First-principles data

At the DFT (r2SCAN) level, the (100) Sr(NO2)2·H2O surface [P21] (terminated by 2 O (out of O2H) over 2 N (out of N2O), O (out of N2O), N, H (out of O2H) and 2 O) shows an energy of occupied surface states above the valence band maximum of 0.88 eV and an isotropic part of the surface stress tensor (positive for tension) of 0.0 N/m. According to r2SCAN with spin–orbit coupling, n-type conduction in ilmenite-type AgSbO3 (remark: The undoped crystal's own electrons and holes change the coefficient by 10 μV/K or more up to 10¹⁸ per cm³ at 600 K and up to 10¹⁹ at 900 K, and the second set's often at heavier doping and lower temperature too. Those values hang on the gap, and on giving electrons and holes the same relaxation time. r2SCAN usually makes a gap too narrow. HSE06 gives these bands a gap of 1.79 eV) has a thermoelectric power at 900 K and a carrier density of 1e+18 cm⁻³ of -279 μV/K, a thermoelectric power at 900 K and a carrier density of 1e+19 cm⁻³ of -252 μV/K and a thermoelectric power at 900 K and a carrier density of 1e+20 cm⁻³ of -107 μV/K. In the lab, NH3 (solid, P213) shows a density of 0.817 g/cm³ (195.4 K, solid at melting point). At the r2SCAN+D4 level, NH3 [P212121] shows a ρ_calc of 1.00 g/cm3 and an energy relative to competing phases of -314 meV atom⁻¹. According to r2SCAN+U shifted to the HSE06 gap, FeTi3Sb2(PO4)6 [R3] has a n∞ of 1.82, an ε_inf of 3.30, a refractive index at a wavelength of 589 nm of 1.71, a zero-frequency electronic birefringence Δn(0) of 0.044, an optical anisotropy Δn (589 nm) of 0.154 and a direct optical absorption onset E_onset at 1 μm⁻¹ of 1.84 eV.